Calculated properties

| Compound | Space group | Method | Result |
|---|---|---|---|
| Hf<sub>6</sub>PtZn<sub>5</sub> | No. 71 | DFT (r2SCAN) | ε″ (interband, 0.5 eV) 44; ε″ (interband, 0.75 eV) 42; ε″ (interband, 1 eV) 41; ε″ (interband, 1.25 eV) 33; ε″ (interband, 1.5 eV) 27; ε″ (interband, 2 eV) 22 |
| BaNiSbH<sub>2</sub> | No. 194 | DFT (r2SCAN) | ε″ (interband, 0.5 eV) 8.3; ε″ (interband, 0.75 eV) 17; ε″ (interband, 1 eV) 28; ε″ (interband, 1.25 eV) 7.7; ε″ (interband, 1.5 eV) 6.5; ε″ (interband, 2 eV) 8.2 |
| Ir<sub>2</sub>B | No. 43 | DFT (r2SCAN) | ε″ (interband, 0.5 eV) 105; ε″ (interband, 0.75 eV) 80; ε″ (interband, 1 eV) 52; ε″ (interband, 1.25 eV) 40; ε″ (interband, 1.5 eV) 29; ε″ (interband, 2 eV) 23 |
| La2CoAu | Amm2 | DFT (r2SCAN) | ε″ (interband, 3 eV) 10; ε″ (interband, 5 eV) 6.1 |
| Y<sub>3</sub>Mg<sub>2</sub>RuIr<sub>2</sub>Zn | No. 38 | DFT (r2SCAN) | ε″ (interband, 0.5 eV) 60; ε″ (interband, 0.75 eV) 47; ε″ (interband, 1 eV) 39; ε″ (interband, 1.25 eV) 35; ε″ (interband, 1.5 eV) 30; ε″ (interband, 2 eV) 25 |
| Sc4Ru2ZnGa | R-3m | DFT (r2SCAN) | ε″ (interband, 3 eV) 12; ε″ (interband, 5 eV) 10 |
| La<sub>3</sub>Pd<sub>2</sub>Cu<sub>3</sub> | No. 63 | DFT (r2SCAN) | ε″ (interband, 3 eV) 12; ε″ (interband, 5 eV) 6.2 |
| Nb<sub>6</sub>RhGa | No. 200 | DFT (r2SCAN) | ε″ (interband, 0.5 eV) 114; ε″ (interband, 0.75 eV) 61; ε″ (interband, 1 eV) 70; ε″ (interband, 1.25 eV) 65; ε″ (interband, 1.5 eV) 53; ε″ (interband, 2 eV) 32 |
| HfGa2Al | I4/mmm | DFT (r2SCAN) | ε″ (interband, 3 eV) 32; ε″ (interband, 5 eV) 13 |
| Zr<sub>5</sub>PtZn<sub>4</sub> | No. 123 | DFT (r2SCAN) | ε″ (interband, 0.5 eV) 46; ε″ (interband, 0.75 eV) 46; ε″ (interband, 1 eV) 35; ε″ (interband, 1.25 eV) 28; ε″ (interband, 1.5 eV) 27; ε″ (interband, 2 eV) 24 |
| Th<sub>2</sub>U<sub>2</sub>N<sub>7</sub> | No. 227 | DFT (r2SCAN) | ε″ (interband, 3 eV) 7.9; ε″ (interband, 5 eV) 8.3 |
| Ca<sub>2</sub>IrCuAl | No. 44 | DFT (r2SCAN) | ε″ (interband, 0.5 eV) 76; ε″ (interband, 0.75 eV) 38; ε″ (interband, 1 eV) 22; ε″ (interband, 1.25 eV) 13; ε″ (interband, 1.5 eV) 9.2; ε″ (interband, 2 eV) 12 |
| AlRhO2 | P63/mmc | DFT (r2SCAN) | ε″ (interband, 3 eV) 4.3; ε″ (interband, 5 eV) 1.8 |
| PtZn2 | Immm | DFT (r2SCAN) | ε″ (interband, 0.5 eV) 13; ε″ (interband, 0.75 eV) 8.5; ε″ (interband, 1 eV) 8.4; ε″ (interband, 1.25 eV) 13; ε″ (interband, 1.5 eV) 16; ε″ (interband, 2 eV) 8.8 |
| Hf2ZrO | Pnna | DFT (r2SCAN) | ε″ (interband, 3 eV) 14; ε″ (interband, 5 eV) 8.1 |
| BaPdSn2Si | I4mm | DFT (r2SCAN) | ε″ (interband, 0.5 eV) 63; ε″ (interband, 0.75 eV) 41; ε″ (interband, 1 eV) 31; ε″ (interband, 1.25 eV) 14; ε″ (interband, 1.5 eV) 13; ε″ (interband, 2 eV) 20 |
| Sc2WRu3 | Cmmm | DFT (r2SCAN) | ε″ (interband, 3 eV) 21; ε″ (interband, 5 eV) 15 |
| La<sub>2</sub>Pd<sub>2</sub>SiP | No. 187 | DFT (r2SCAN) | ε″ (interband, 3 eV) 9.5; ε″ (interband, 5 eV) 7.7 |
| Nb<sub>2</sub>PtAu | No. 65 | DFT (r2SCAN) | ε″ (interband, 0.5 eV) 59; ε″ (interband, 0.75 eV) 42; ε″ (interband, 1 eV) 44; ε″ (interband, 1.25 eV) 40; ε″ (interband, 1.5 eV) 33; ε″ (interband, 2 eV) 22 |
| PrRu2Si2 | No. 139 | DFT (r2SCAN) | ε″ (interband, 0.5 eV) 33; ε″ (interband, 0.75 eV) 29; ε″ (interband, 1 eV) 16; ε″ (interband, 1.25 eV) 12; ε″ (interband, 1.5 eV) 11; ε″ (interband, 2 eV) 17 |
| Mg2CuAu4In | R-3m | DFT (r2SCAN) | ε″ (interband, 3 eV) 5.8; ε″ (interband, 5 eV) 3.6 |
| Ti2Ni2Ag | P4/mbm | DFT (r2SCAN) | ε″ (interband, 3 eV) 17; ε″ (interband, 5 eV) 6.8 |
| Pt<sub>3</sub>CuBe<sub>2</sub> | No. 123 | DFT (r2SCAN) | ε″ (interband, 0.5 eV) 32; ε″ (interband, 0.75 eV) 28; ε″ (interband, 1 eV) 26; ε″ (interband, 1.25 eV) 23; ε″ (interband, 1.5 eV) 21; ε″ (interband, 2 eV) 20 |
| BaBi<sub>2</sub>As<sub>2</sub> | No. 166 | r2SCAN+rVV10 | ε″ (interband, 0.5 eV) 56; ε″ (interband, 0.75 eV) 37; ε″ (interband, 1 eV) 19; ε″ (interband, 1.25 eV) 11; ε″ (interband, 1.5 eV) 11; ε″ (interband, 2 eV) 14 |